DFT results

## CuNb4Ge3 in I4/mcm
r²SCAN results
formation enthalpy: -0.43 eV atom⁻¹

## Os2Y3Ge3 in Cmcm
PBE results
formation enthalpy: -0.65 eV atom⁻¹

## WLiCsO4 in I-4
PBE results
formation enthalpy: -2.23 eV atom⁻¹

## ZnLi6O4 in P4_2/nmc
r²SCAN+rVV10 results
formation enthalpy: -1.96 eV atom⁻¹

## Cs2CaBr4 in P4/mmm
r²SCAN+rVV10 results
formation enthalpy: -2.18 eV atom⁻¹

## CdFe2S4 in I-4
r²SCAN results
formation enthalpy: -0.58 eV atom⁻¹

## YH in Fm-3m
r²SCAN results
formation enthalpy: -0.58 eV atom⁻¹

## A15 GaNb3
r²SCAN+SOC results
formation enthalpy: -0.24 eV atom⁻¹